Simulation summary

Compound	Space group	Method	Result
Sc4Pt2Ga5	No. 10	r2SCAN	energy above the convex hull 133 meV/atom; E_coh 4.61 eV/atom; total DOS at the Fermi energy 0.49 per eV per atom; unenhanced Sommerfeld coefficient γ 12.6 mJ/(mol K²); crystallographic density D_x 7.59 g/cm3; formation enthalpy with spin-orbit coupling -0.818 eV/atom
Pd8Al2B	No. 12	r2SCAN	energy above the convex hull 86 meV/atom; E_coh 4.68 eV/atom; total DOS at the Fermi energy 0.36 per eV per atom; unenhanced Sommerfeld coefficient γ 9.3 mJ/(mol K²); crystallographic density D_x 9.84 g/cm3
Ag7Zn2In2	No. 44	r2SCAN	energy above the convex hull 46 meV/atom; E_coh 2.54 eV/atom; total DOS at the Fermi energy 0.24 per eV per atom; unenhanced Sommerfeld coefficient γ 6.4 mJ/(mol K²); crystallographic density D_x 9.30 g/cm3
Ba5SrPt4	No. 12	r2SCAN	energy above the convex hull 53 meV/atom; E_coh 4.21 eV/atom; total DOS at the Fermi energy 0.42 per eV per atom; unenhanced Sommerfeld coefficient γ 9.9 mJ/(mol K²); crystallographic density D_x 6.68 g/cm3; formation enthalpy with spin-orbit coupling -0.673 eV/atom